Q: What does GGA-PBEsol give for MgF2 in P63/mmc?
A: The unit cell volume is 78.53 Å³ and the number of formula units Z is 2.

Task: estimate the HSE result for tetragonal BMo.
Answer: unit cell volume (16 atoms) 162.2 Å³

Q: What does r²SCAN give for AuPdSe4 in C2/m?
A: The unit cell volume is 251.2 Å³ and the number of formula units Z is 2.

Q: What does r²SCAN give for Rh2W in Pnma?
A: The unit cell volume (Z = 4) is 172.1 Å³ and the volume per atom is 14.34 Å³.

Q: What does HSE give for CuV2O6 in C2/c?
A: The unit cell volume is 464.4 Å³ and the number of atoms in the cell is 36.

Q: What does r²SCAN give for La3Ni4Zn7 in C2/m?
A: The unit cell volume is 490.0 Å³ and the number of formula units Z is 2.

Task: estimate the CHGNet 0.3.0 (machine-learned potential) result for fcc Nb.
Answer: unit cell volume 75.72 Å³, number of atoms in the cell 4 and volume per atom 18.93 Å³

Task: estimate the PBE+D3(BJ) result for antifluorite K2S.
Answer: unit cell volume (Z = 4) 396.3 Å³

Task: estimate the HSE06+D3(BJ) result for P in R-3m.
Answer: unit cell volume (hexagonal axes) 547.0 Å³, number of atoms in the cell 24 and volume per atom 22.79 Å³

Task: estimate the GGA-PBEsol result for Cu3NiPt4 in P4/mmm.
Answer: unit cell volume (8 atoms) 105.3 Å³ and volume per atom 13.17 Å³

Task: estimate the r²SCAN result for VIr2 in I41/amd.
Answer: unit cell volume (24 atoms) 331.9 Å³ and volume per atom 13.83 Å³

Q: What does SevenNet-l3i5 (machine-learned potential) give for F6InSb in R-3?
A: The unit cell volume (hexagonal axes, 24 atoms) is 414.3 Å³.